r2SCAN run on Y3Co3Al [Cmcm] finished: E_f = -0.23 eV per atom